r²SCAN predicts that Ta12O29 in C2/m has a states at the Fermi level of 0.22 per eV per atom.
r²SCAN gives BaAu2 in I41/amd a states at the Fermi level of 0.38 per eV per atom.
r²SCAN gives Ir2MnY2 in Immm a states at the Fermi level of 0.64 per eV per atom.
r2SCAN+rVV10 predicts that SnY8Sb5 in I-4 has a states at the Fermi level of 0.57 per eV per atom.